Calculations on C14H26N2O12Zn (P-1, #2) with r2SCAN+rVV10 yield a formation energy of -0.63 eV per atom. Calculations on Ta2La2O7F2 (C2/m, #12) (at 600 K) with r2SCAN yield a frequency below which heat is carried (50%) of 67 cm-1 and a frequency below which heat is carried (90%) of 334 cm-1.